First-principles data

Within DFT (r2SCAN), monoclinic BaO₂ (space group C2/c) is found to have a C11 of 132 GPa, a C12 of 43.2 GPa, a C13 of 43.9 GPa, a C22 of 116 GPa, a C23 of 42.4 GPa and a C33 of 108 GPa.
Ba2AgBiO6 (space group C2/m) was studied in DFT (r2SCAN), where its C44 equals 35.7 GPa, its C55 equals 18.1 GPa, its C66 equals 20.2 GPa, its C15 equals -21.4 GPa, its C25 equals -12.0 GPa and its C35 equals -31.7 GPa.
Within DFT (r2SCAN), orthorhombic ScCuCaS₃ (space group Cmcm) (remark: elastically unstable) is found to have a C11 of 165 GPa, a C12 of 42.2 GPa, a C13 of 32.9 GPa, a C22 of 115 GPa, a C23 of 35.0 GPa and a C33 of 120 GPa.
Within DFT (r2SCAN), monoclinic Au₂CuMg₈ (space group C2/m) is found to have a C44 of 42.8 GPa, a C55 of 18.7 GPa, a C66 of 30.2 GPa, a C15 of -5.1 GPa, a C25 of 0.1 GPa and a C35 of 5.5 GPa.
orthorhombic SnCoTm (space group Pnma) was studied in DFT (r2SCAN), where its C44 equals 56.1 GPa, its C55 equals 57.1 GPa and its C66 equals 55.9 GPa.
triclinic VBiS₂ (space group P1̄) was studied in DFT (r2SCAN), where its C44 equals 8.0 GPa, its C55 equals 5.9 GPa, its C66 equals 27.8 GPa, its C14 equals -3.6 GPa, its C15 equals 4.1 GPa and its C16 equals 0.0 GPa.
Within DFT (r2SCAN), monoclinic HoHP₄O₁₂ (space group P2₁/c) is found to have a C44 of 22.4 GPa, a C55 of 32.1 GPa, a C66 of 40.3 GPa, a C15 of 13.1 GPa, a C25 of 2.7 GPa and a C35 of 9.3 GPa.
Within DFT (r2SCAN), W2Co3Rh3 (space group P-6m2) is found to have a C11 of 474 GPa, a C12 of 192 GPa, a C13 of 149 GPa, a C33 of 462 GPa and a C44 of 112 GPa.
Y4ScAu5 (space group P4/mmm) was studied in DFT (r2SCAN), where its C11 equals 142 GPa, its C12 equals 75.8 GPa, its C13 equals 75.6 GPa, its C33 equals 149 GPa, its C44 equals 36.2 GPa and its C66 equals 37.7 GPa.
triclinic CoS₆F₂ (space group P1̄) was studied in r2SCAN+rVV10, where its C11 equals 41.3 GPa, its C12 equals 14.8 GPa, its C13 equals 2.6 GPa, its C22 equals 64.8 GPa, its C23 equals 20.1 GPa and its C33 equals 63.7 GPa.
trigonal NbTaAgS₄ (space group P3m1) was studied in r2SCAN+rVV10, where its C11 equals 180 GPa, its C12 equals 48.8 GPa, its C13 equals 22.9 GPa, its C33 equals 94.5 GPa, its C44 equals 11.2 GPa and its C14 equals 0.0 GPa.
Within DFT (r2SCAN), rhombohedral Co₃FeSi₄ (space group R3) is found to have a C15 of -0.2 GPa.
Within DFT (r2SCAN), monoclinic Sr₈Ba (space group C2/m) is found to have a C44 of 11.2 GPa, a C55 of 8.1 GPa, a C66 of 11.4 GPa, a C15 of -5.8 GPa, a C25 of -0.3 GPa and a C35 of 4.6 GPa.
Ag2HgSiSe3S (space group Cm) was studied in r2SCAN+rVV10 and r2SCAN, where its C46 equals -1.3 GPa.
orthorhombic Al₅Fe₂La (space group Immm) was studied in DFT (r2SCAN), where its C11 equals 147 GPa, its C12 equals 58.3 GPa, its C13 equals 36.3 GPa, its C22 equals 178 GPa, its C23 equals 58.9 GPa and its C33 equals 142 GPa.
Within r2SCAN+U, triclinic WIn₆MgO₁₂ (space group P1̄) is found to have a C11 of 249 GPa, a C12 of 125 GPa, a C13 of 124 GPa, a C22 of 254 GPa, a C23 of 128 GPa and a C33 of 247 GPa.
orthorhombic Cu₃RhLa₂ (space group Pmm2) was studied in DFT (r2SCAN), where its C44 equals 5.0 GPa, its C55 equals 17.3 GPa and its C66 equals 20.3 GPa.
Within DFT (r2SCAN), monoclinic V₂Bi₄O₁₁ (space group Cm) is found to have a C46 of -10.0 GPa.
Within DFT (r2SCAN), monoclinic Au₅SrBa₅ (space group C2/m) is found to have a C44 of 7.5 GPa, a C55 of 15.4 GPa, a C66 of 7.3 GPa, a C15 of -5.3 GPa, a C25 of -0.3 GPa and a C35 of 5.9 GPa.
Within DFT (r2SCAN), Ti2Se (space group Pnnm) is found to have a C44 of 99.6 GPa, a C55 of 87.2 GPa and a C66 of 61.1 GPa.
tetragonal Pr₉Sb₅O₅ (space group P4/n) was studied in r2SCAN+rVV10, where its C11 equals 155 GPa, its C12 equals 52.1 GPa, its C13 equals 31.5 GPa, its C33 equals 165 GPa, its C44 equals 26.6 GPa and its C66 equals 37.9 GPa.
Within DFT (r2SCAN), tetragonal Al₂GaIr₃ (space group P4/mmm) is found to have a C11 of 353 GPa, a C12 of 201 GPa, a C13 of 197 GPa, a C33 of 359 GPa, a C44 of 119 GPa and a C66 of 124 GPa.
monoclinic Zn₂Ag₂Sc (space group Cm) was studied in DFT (r2SCAN), where its C46 equals -9.4 GPa.
Within DFT (r2SCAN), orthorhombic MoScGe (space group Pnma) is found to have a C44 of 107 GPa, a C55 of 80.0 GPa and a C66 of 113 GPa.